Q: What does DFT (r2SCAN) give for KLiWO4 (space group Cc)?
A: The hole band mass in a direction inclined at 3° to [001] is 4.0 m₀, the hole eff. mass (b direction) is 19 m₀ and the hole effective mass at 3° from the a* axis is 27 m₀.

Task: estimate the DFT (r2SCAN) result for SnSe$_{2}$O$_{6}$ (space group Pa$\bar{3}$, #205).
Answer: modulus of rigidity (G) 26.1 GPa, Young's modulus of elasticity 64.6 GPa, Poisson's ratio 0.24, density 4.45 g/cm3, B 41.0 GPa and universal elastic anisotropy index 2.1
Measurements on it find a density of 4.534 g/cm³ (α, cubic, single crystal, calculated from X-ray cell).

Q: What does hybrid DFT (HSE06) give for Ti3Pd2PtGe2Si (space group Amm2)?
A: The calculated band gap E$_{g}$ is 0.00 eV.

Q: What does r2SCAN+rVV10 give for hexagonal NbSi$_{2}$(0001) grown on cubic CaO(100)?
A: The d$_{min}$ (film–substrate) is 2.10 Å and the interfacial dipole shift is 2.79 eV.